* wurtzite MgSe (P63mc), under biaxial strain of -1.2% in the (10-10) plane: DFT-PBEsol lowest optical phonon at the zone centre (negative if imaginary) 52.68 cm⁻¹, mean lattice thermal conductivity at 300 K 14.89 W/(m K), lattice thermal conductivity across the c axis at 300 K 14.03 W/(m K), lattice thermal conductivity along the c axis at 300 K 16.61 W/(m K), mean lattice thermal conductivity at 300 K with a single isotope of each element 15.80 W/(m K)
* rhombohedral Ca2LaTaO6 (R-3): DFT-PBEsol lowest optical phonon at the zone centre (negative if imaginary) 118.5 cm⁻¹
* Na3AgCl3Br (Pm-3m): DFT-r2SCAN lowest optical phonon at the zone centre (negative if imaginary) 44.27 cm⁻¹, mean electronic relative permittivity 2.992, long-wavelength refractive index (mean over directions) 1.730, birefringence (extraordinary less ordinary index) 0.000
* monoclinic PNO2F6 (C2/m), P = 2 GPa: rVV10 lowest optical phonon at the zone centre (negative if imaginary) 46.89 cm⁻¹
* tetragonal LaRh2PtB (P4/mmm): DFT-r2SCAN lowest optical phonon at the zone centre (negative if imaginary) 58.54 cm⁻¹
* Mg2La2Ag2Si3Ge (C2): PET-MAD-S 1.6 (machine-learned potential) lowest optical phonon at the zone centre (negative if imaginary) 74.87 cm⁻¹
* C24H16S2 (P21): rVV10 lowest optical phonon at the zone centre (negative if imaginary) -101.3 cm⁻¹
* Mn2CoZn (P4mm): DFT-HSE06 lowest optical phonon at the zone centre (negative if imaginary) 144.1 cm⁻¹
* PtS (P42/m): DFT-PBEsol lowest optical phonon at the zone centre (negative if imaginary) 69.89 cm⁻¹
* orthorhombic ordered Ba0.25Sr0.75HAs (Imm2): DFT-PBEsol lowest optical phonon at the zone centre (negative if imaginary) -399.1 cm⁻¹
* monoclinic ordered LiSn0.5Ge0.5Se1.5S0.5 (Cm), under biaxial strain of +1.6% in the (100) plane: DFT-r2SCAN lowest optical phonon at the zone centre (negative if imaginary) 38.04 cm⁻¹, mean electronic relative permittivity 7.275, long-wavelength refractive index (mean over directions) 2.697
* hexagonal Ti3Ru5 (P-6m2): DFT-PBEsol lowest optical phonon at the zone centre (negative if imaginary) -91.40 cm⁻¹